1. FeAsO$_{4}$ [Imma]: r2SCAN+U E$_{hull}$ 13 meV per atom, ρ 4.04 g/cm³ [expt.: FeAsO4 (monoclinic, P21/c): density 4.32 g/cm³ (single crystal, specific gravity)]
2. RaAm(PO$_{4}$)$_{2}$ [C2/c]: r²SCAN E$_{hull}$ 0.0 meV per atom, crystal binding energy relative to isolated atoms 5.66 eV/atom, ρ 6.84 g/cm³, heat of formation with spin-orbit effects included -2.919 eV/atom